Compound, Symmetry, Functional, Result
Sr2BiSbO6, Pn-3, DFT-r2SCAN, unit cell volume (Z = 4) 595.6 Å³; volume per atom 14.89 Å³
VO, Cmcm, r2SCAN+U, unit cell volume (16 atoms) 160.2 Å³
ReFe, P4/nmm, DFT-r2SCAN, unit cell volume 53.28 Å³; number of formula units Z 2; volume per atom 13.32 Å³
Cu₄SnTe₄, I4̄2m, BEEF-vdW, unit cell volume 473.2 Å³; number of atoms in the cell 18
Mn₂RhPt₂, I4mm, DFT-PBE, unit cell volume (10 atoms) 143.4 Å³
CoFe, P6̄m2, EAM (force field), unit cell volume 22.53 Å³; number of atoms in the cell 2; volume per atom 11.26 Å³
SiH₂S, C2/m, r2SCAN+D4, unit cell volume 244.3 Å³; number of formula units Z 4
AgCu₇, Fm3̄m, OFR2, unit cell volume 386.6 Å³; number of atoms in the cell 32